Simulation summary

DFT-r2SCAN gives ordered Fe₂In₀.₅Ga₀.₅N [P6̄m2] (remark: doubtful) a shear modulus (Hill average) of 61.25 GPa, a Young's modulus (Hill average) of 163.5 GPa, an elastic constant C11 of 250.0 GPa, an elastic constant C12 of 133.7 GPa, an elastic constant C13 of 110.8 GPa and an elastic constant C33 of 271.0 GPa.

r2SCAN+rVV10 with HSE06 band edges gives a Mo-on-W antisite defect (Mo_W) in ordered W₀.₅Mo₀.₅Se₂ [P6̄m2] (at the chemical potential limit most favorable to the defect) a formation energy with Fermi level at valence band top (charge 0) of -0.06 eV.

DFT-r2SCAN gives titanium diantimonide [I4/mcm] a permittivity at 633 nm (ε1) of 13 and a permittivity at 633 nm (ε2) of 34.

the RPA on formation and cohesion (on r2SCAN's orbitals) gives CrInF₆ [R3̄] (remark: from fcc In) a formation energy by the RPA of -2.79 eV per atom.